First-principles data

With MS1, we obtain for Pd₂Si [P31m] a density of states within about 0.4 eV of the Fermi energy of 0.195 states/eV per atom.
With r2SCAN+rVV10 shifted to the HSE06 gap, we obtain for C₁₄H₁₅ClO₂S [P1̄] an index of refraction at 589 nm for light polarized 21° from the c-axis of 1.64, an index of refraction at 15° to the b-axis for a wavelength of 589 nm of 1.86 and a n(589 nm) at 33° from the a axis of 1.96.
Calculations on hole carriers in tetragonal BiOBr [P4/nmm] with r2SCAN with spin–orbit coupling yield a thermopower S with 1e+18 carriers/cm³ at 900 K of 828 μV K⁻¹, a thermopower S with 1e+19 carriers/cm³ at 900 K of 629 μV K⁻¹, a thermopower S with 1e+20 carriers/cm³ at 900 K of 431 μV K⁻¹ and a thermopower S with 1e+21 carriers/cm³ at 900 K of 238 μV K⁻¹.
With optPBE-vdW, we obtain for a V_Ag⁰ center in AgCu₇ [P2/m] (32-atom cell) a density of states within about 0.4 eV of the Fermi energy of 0.289 states/eV per atom.
With r2SCAN+U, we obtain for a v_V⁰ center in V₃(PO₄)₂ [P4₃32] a net magnetic moment of the vacancy supercell relative to the pristine supercell of 2.23 μ_B.
Calculations on AgP2 [P21/c] with r2SCAN+rVV10 yield a density of 5.04 g cm⁻³, a ΔE vs. competing phases of -4 meV atom⁻¹ and a cohesive energy of 3.46 eV per atom. Experiment gives it a density of 5.01 g/cm³.
With r2SCAN shifted to the HSE06 gap, we obtain for GaVO₄ [Pnc2] a na(589 nm) of 2.67, a refractive index for 589 nm light polarised parallel to the b-axis of 2.72 and an index of refraction for c-polarized light (589 nm) of 2.38.
With r²SCAN, we obtain for Gd(OH)₃ [P6₃/m] a cV(298 K) of 0.533 J/(g K).
Calculations on Ni₅Si₂ [Cccm] with r²SCAN yield a distance between the nearest nickel and silicon atoms of 2.25 Å.
With r²SCAN, we obtain for Mg2TiIr5Si2 [P4/mbm] a titanium 3d density of states at the Fermi energy per eV per titanium atom of 0.26, an iridium 5d density of states at the Fermi energy per eV per iridium atom of 0.24 and a silicon 3p density of states at the Fermi energy per eV per silicon atom of 0.17.
With r²SCAN, we obtain for MgNiRhGe [F4̄3m] a real permittivity ε′ at 633 nm of 0.80 and an imaginary part of the dielectric constant at a wavelength of 633 nm of 13.
With TM, we obtain for Al₂SiTe [I4̄2d] a mean atomic volume of 25.9 Å3/atom.